DFT results

zinc-blende Ge0.5Si0.5
functional: DFT (r2SCAN)
n: 3.597

AuGeSe (Pca21)
functional: DFT (r2SCAN)
imaginary dielectric function ε2 (interband only) at 0.5 eV: 45
imaginary dielectric function ε2 (interband only) at 0.75 eV: 24
imaginary dielectric function ε2 (interband only) at 1 eV: 17
imaginary dielectric function ε2 (interband only) at 1.25 eV: 13
imaginary dielectric function ε2 (interband only) at 1.5 eV: 23
imaginary dielectric function ε2 (interband only) at 2 eV: 23